DFT results

r2SCAN predicts that CaRh6Si3B (space group P-6m2) has a magnetic moment of 0.00 μB per formula unit.
PBE predicts that B4Fe3Ni (space group Pm, No. 6) (remark: another spin order may be lower) has a net magnetic moment of 2.52 μB per formula unit.
PBE+D3 predicts that GdRh2Si2 (space group I4/mmm, No. 139) (remark: in its own antiferromagnetic order) has a magnetic moment of 0.00 μB/formula unit.
r2SCAN predicts that Co2Ni3Pt (space group Pm, No. 6) (remark: another spin order may be lower) has a magnetic moment of 6.43 μB per formula unit.
r2SCAN+U gives Cs3MoF8 (space group Cmc21) a net moment per formula unit of 1.00 μB.
r2SCAN+U gives Br2Ce2I3 (space group C2/m, No. 12) a net magnetic moment of 3.00 μB/formula unit.
r2SCAN predicts that BiO6Ra2Sc (space group Fm-3m, No. 225) has a net magnetic moment of 0.00 μB/formula unit.
r2SCAN predicts that yttrium monosilicide (space group Pnma, No. 62) has a magnetic moment per formula unit of 0.00 μB.
r2SCAN+rVV10 predicts that BeWH4CO4 (space group F-43m) has a net moment per formula unit of 0.00 μB.
r2SCAN predicts that GaGeSr6 (space group P-6, No. 174) has a M_tot of 0.00 μB per formula unit.
r2SCAN+rVV10 predicts that AlNbIrTe5 (space group P63mc) (remark: the magnetic order is undecided) has a magnetic moment of 0.7 μB/formula unit.
r2SCAN predicts that YTiNi (space group P4/nmm) has a net magnetic moment of 0.00 μB per formula unit.
r2SCAN gives half-Heusler MgPtSb (space group F-43m, No. 216) a magnetic moment of 0.00 μB/formula unit.
r2SCAN predicts that AgRu(PO4)2 (space group C2/m) has a magnetic moment of 0.00 μB per formula unit.
PBE gives O6PbRuSr2 (space group I4/m, No. 87) (remark: another spin order may be lower) a magnetic moment per formula unit of 2.22 μB.
r2SCAN predicts that ErGa2Pt3 (space group P6_3/mmc, No. 194) (remark: 4f moments left out) has a net magnetic moment of 0.00 μB per formula unit.
r2SCAN+U+rVV10 gives copper(I) perrhenate (space group P2/c, No. 13) a magnetic moment of 0.00 μB per formula unit.
r2SCAN predicts that SnV3 (space group Cmcm, No. 63) has a net moment per formula unit of 0.00 μB.
r2SCAN+D4 gives FeOCl-type titanium nitride bromide a magnetic moment of 0.00 μB per formula unit.
r2SCAN gives CCa2Ir (space group P4/mmm, No. 123) a magnetic moment of 0.4 μB/formula unit.
r2SCAN predicts that ThHf2N4 (space group Cmcm) has a total magnetic moment of 0.00 μB/formula unit.
HSE06 gives Fe7Pd (space group Im-3m, No. 229) a total spin moment of 20.78 μB/formula unit.
r2SCAN predicts that Nb3O24P6Te (space group R3, No. 146) has a M_tot of 1.00 μB per formula unit.
r2SCAN predicts that Al3Fe7 (space group R-3m, No. 166) has a magnetic moment of 17.10 μB per formula unit.
r2SCAN gives Ga2LaPd3 (space group P6mm, No. 183) a total spin moment per formula unit of 0.00 μB.
r2SCAN predicts that La2ThSi3O11 (space group Pn-3) has a total magnetic moment of 0.00 μB per formula unit.
r2SCAN+rVV10 gives GeSnTe2 (space group Pmc2_1, No. 26) a total magnetic moment per formula unit of 0.00 μB.
r2SCAN predicts that AlCoF6Na (space group P321, No. 150) (remark: another spin order may be lower) has a total magnetic moment of 3.00 μB/formula unit.
PBE+U gives F7K2NaNi2 (space group I4/mmm, No. 139) a net magnetic moment of 0.00 μB per formula unit.
PBE+U predicts that CdFe4O7 (space group C2/c, No. 15) has a total spin moment of 0.00 μB per formula unit.
r2SCAN gives strontium metaantimonate (space group P6_3/mcm, No. 193) a total spin moment of 0.00 μB/formula unit.
PBEsol predicts that Co6FePt7 (space group C2/m, No. 12) (remark: another spin order may be lower) has a magnetic moment of 16.37 μB per formula unit.